Simulation summary

MoxW1−xSe2 (x = 0.361) (space group P6_3/mmc), random alloy by r2SCAN+rVV10 -> energy of formation -0.67 eV/atom
GaRe2C (space group C2/m) by LDA (remark: doubtful: it includes the strain energy of another functional's geometry) -> energy of formation 0.27 eV/atom